First-principles data

formula; theory; remark; result
I4/mmm La2O2Te(101) on P63/mmc Mg3BN3(10-10); r2SCAN+rVV10 with HSE06 band edges; -; "E_v(La2O2Te) - E_v(Mg3BN3) 0.96 eV; E_c(La2O2Te) - E_c(Mg3BN3) 1.00 eV"
P-4m2 AlInP2(112) [zincblende (110)] on P-4m2 InGaAs2(100) [zincblende (110)], fit 4; r2SCAN+rVV10 with dielectric-dependent hybrid r2SCAN band edges; not checked against measurements; "E_v(AlInP2) - E_v(InGaAs2) -0.90 eV; E_c(AlInP2) - E_c(InGaAs2) 0.89 eV"
hexagonal BeO(11-20)/cubic RuSi(110); r2SCAN+rVV10 with HSE06 band edges; -; "E_v(BeO) - E_v(RuSi) -4.92 eV; E_c(BeO) - E_c(RuSi) 3.98 eV"
trigonal CaMg2As2(10-11)/cubic ZnTe(110); r2SCAN+rVV10 with HSE06 band edges; -; "E_v(CaMg2As2) - E_v(ZnTe) 0.441 eV; E_c(CaMg2As2) - E_c(ZnTe) 0.249 eV"